r2SCAN predicts that YNiGa2 (Cmcm) has a conventional cell volume (Z = 4) of 274.1 Å³.
rigid-ion Morse (force field) predicts that MnGeO3 (R3c) (remark: doubtful) has a conventional cell volume (hexagonal axes, 30 atoms) of 298.8 Å³ and a volume per atom of 9.959 Å³.
PBEsol predicts that VCu3 (Fm-3m) has a conventional cell volume of 188.2 Å³ and a number of atoms in the cell of 16.
PET-OMat-S (machine-learned potential) predicts that NiAgIn4 (P4/mmm) has a conventional cell volume of 135.0 Å³ and a number of atoms in the cell of 6.
r2SCAN predicts that Ga5AsSb4 (Cm) has a conventional cell volume (20 atoms) of 550.8 Å³.
HSE06 gives Mg2GeO4 (Pbam) a conventional cell volume of 135.4 Å³, a number of atoms in the cell of 14 and a volume per atom of 9.669 Å³.
RPBE gives rock-salt LaAs (Fm-3m) a conventional cell volume of 245.7 Å³, a number of formula units Z of 4 and a volume per atom of 30.72 Å³.
PBEsol gives Y2InN (Cmcm) a conventional cell volume of 317.1 Å³ and a number of formula units Z of 4.
r2SCAN gives SrMn2Ge2 (Fmmm) a conventional cell volume of 418.4 Å³ and a number of formula units Z of 4.
PBE predicts that NiMn2S4 (Fd-3m) has a conventional cell volume of 886.7 Å³ and a number of atoms in the cell of 56.
r²SCAN+SOC gives Ti3Mo5 (Amm2) a conventional cell volume (Z = 2) of 252.8 Å³.
MACE-MPA-0 (machine-learned potential) predicts that Ba2ZrTiO6 (Pmm2) has a conventional cell volume of 145.0 Å³ and a number of formula units Z of 1.
AM05 predicts that Sr2Sn4TeS5 (C2) has a conventional cell volume of 638.8 Å³ and a number of formula units Z of 2.
PBEsol predicts that Mg2Hg2SSe3 (P3m1) has a conventional cell volume of 212.7 Å³ and a number of formula units Z of 1.
LDA gives MnN (I4/mmm) a conventional cell volume of 32.24 Å³, a number of formula units Z of 2 and a volume per atom of 8.059 Å³.
r2SCAN predicts that TaW3 (Immm) has a conventional cell volume (Z = 2) of 130.6 Å³.